Computed values

Q: What does G0W0 from r2SCAN give for β-BaZn2As2 (No. 139)?
A: The G0W0/r2SCAN relative band narrowing at E_F is -17 %, the occupied band width W_occ (G0W0 starting from r²SCAN) is 5.90 eV and the Z(E_F) from r2SCAN-based G0W0 is 0.757.